## Sr2CuSi (P63/mmc)
r²SCAN+rVV10 results
remark: the magnetic order is undecided
net moment: 0.21 μB/formula unit